Calculated properties

Formula  Space group  Theory  Result
BaAg2TiSe4  Ama2  r²SCAN  calculated electronic band gap 1.23 eV
NbHf2BaN5  Immm  r²SCAN  calculated minimum direct band gap 0.52 eV